Calculated properties

Compound, Symmetry, Functional, Remark, Result
triclinic Ca4Ti3SnSi4O20, "P-1, No. 2", r2SCAN, -, unit cell volume 374.1 Å³; number of atoms in the cell 32; volume per atom 11.69 Å³
monoclinic rubidium strontium calcium chloride RbSrCaCl5, "P21/c, No. 14", r²SCAN+rVV10, -, unit cell volume (32 atoms) 841.6 Å³
tetragonal In2PSb, "P-4m2, No. 115", PBE+D3, -, unit cell volume 123.3 Å³; number of formula units Z 1
MgCd2SeTe2, P3m1, PBEsol, -, unit cell volume (6 atoms) 189.4 Å³; volume per atom 31.56 Å³
hexagonal molybdenum(IV) telluride (MoTe2), "P63/mmc, No. 194", HSE06+D3, -, unit cell volume (6 atoms) 137.4 Å³
orthorhombic vanadium tungsten molybdenum selenide VWMo2Se8, "Imm2, No. 44", GFN1-xTB (tight binding), doubtful: it relaxed to a cell whose proportions differ from the given one's by over 8%, unit cell volume (24 atoms) 447.6 Å³
tetragonal Sn3HgMg4S6Te2, "I4mm, No. 107", PBEsol, -, unit cell volume (32 atoms) 753.0 Å³; volume per atom 23.53 Å³
In3Al4P2As5, Cm, N12, -, unit cell volume (Z = 2) 664.2 Å³
LiZn2ScO4, I-42m, MACE-MPA-0 (machine-learned potential), -, unit cell volume 199.1 Å³; number of atoms in the cell 16
rhombohedral Al15AsO24, "R3, No. 146", r2SCAN, -, "unit cell volume (hexagonal axes, 120 atoms) 1048 Å³; volume per atom 8.730 Å³"
trigonal barium titanium tungsten oxide BaTiWO6, "P321, No. 150", r2SCAN, -, unit cell volume 267.5 Å³; number of atoms in the cell 18
cubic Ra2BiSbO6, "Fm-3m, No. 225", HSE06, -, unit cell volume 644.0 Å³; number of atoms in the cell 40
monoclinic Cu2ZnGeTe3S, "Cm, No. 8", r²SCAN+rVV10, -, unit cell volume 390.7 Å³; number of atoms in the cell 16
rhombohedral In3AlAsSb3, "R3m, No. 160", MACE-MPA-0 (machine-learned potential), -, "unit cell volume (hexagonal axes, 24 atoms) 789.5 Å³; volume per atom 32.89 Å³"
cesium hexaiodostannate(IV) double perovskite, -, PET-OMat-S (machine-learned potential), -, unit cell volume (36 atoms) 1752 Å³; volume per atom 48.67 Å³
Ba3CdHf4O12, I4/mmm, HSE06, -, unit cell volume (40 atoms) 562.8 Å³; volume per atom 14.07 Å³
Sn5C2Si3, Imm2, r2SCAN, -, unit cell volume 459.6 Å³; number of formula units Z 2
trigonal ordered Mg0.5Zn0.5Te, "P3m1, No. 156", r²SCAN+D3(BJ), -, unit cell volume 122.3 Å³; number of atoms in the cell 4
cubic intermetallic ErPd2Sn, "Fm-3m, No. 225", r2SCAN, -, unit cell volume (Z = 4) 301.3 Å³
Mg6InAl, Amm2, r²SCAN+rVV10, -, unit cell volume 342.9 Å³; number of formula units Z 2
tetragonal In2BP2Sb, "I4mm, No. 107", PET-OMat-S (machine-learned potential), -, unit cell volume (12 atoms) 313.7 Å³
tetragonal gallium(III) nitride (GaN), "P42/mnm, No. 136", HSE06, -, unit cell volume (8 atoms) 95.12 Å³
monoclinic intermetallic CuAg, "P21/m, No. 11", EAM (force field), doubtful, unit cell volume (4 atoms) 59.62 Å³
rock salt calcium monoselenide, "Fm-3m, No. 225", WC, -, unit cell volume 202.5 Å³; number of atoms in the cell 8; volume per atom 25.31 Å³